Compound & Space group & Case & Method & Result \\
\hline
Rb2Mg5As4 & Cmcm & Mg vacancy, site 4c at 0 0.01 0.25, in the growth that favours it most & r²SCAN+rVV10 with HSE06 band edges & formation energy with Fermi level in mid gap 1.31 eV \\
CaFe6Ge6 & Immm & - & DFT-r2SCAN & plasma frequency 1.76 eV; rms Fermi velocity 2.78 ×10⁵ m/s; resistivity times mean free path 45.9 ×10⁻¹⁶ Ω m²; lowest plasma frequency 1.62 eV; highest plasma frequency 1.88 eV; resistivity times mean free path along best axis 43.3 ×10⁻¹⁶ Ω m² \\
alpha-SnO & P4/nmm & Na on the Sn site next to In on the Sn site (Na_Sn–In_Sn) & DFT-HSE06 & binding energy (positive if they attract) (In_Sn(-1) + Na_Sn(-1) + 2 h⁺ → In_Sn–Na_Sn(0)) 0.12 eV; binding energy (positive if they attract) (In_Sn(-1) + Na_Sn(-1) → In_Sn–Na_Sn(-2)) -0.08 eV \\
PbSnS3 & Pnma & - & r²SCAN+rVV10 & energy of formation -0.60 eV per atom \\
COS & R3m & - & r²SCAN+D3(BJ) & elastic constant C33 31.09 GPa; elastic constant C44 2.46 GPa; Poisson's ratio (Hill average) 0.258 \\
CsRb3Cl4 & Cmmm & - & r²SCAN+rVV10 & energy above hull 19 meV/atom; cohesive energy 3.34 eV/atom; density 3.00 g/cm³ \\
Hg4Hf5N4 & R-3m & - & DFT-r2SCAN & density 13.75 g/cm³; energy above competing phases 51 meV/atom; cohesive energy 5.23 eV/atom; states at Fermi level 0.35 per eV per atom \\
CrIr2Ag & Pmma & - & DFT-r2SCAN & density 15.52 g/cm³; energy above competing phases 42 meV/atom; cohesive energy 5.30 eV/atom; states at Fermi level 0.67 per eV per atom \\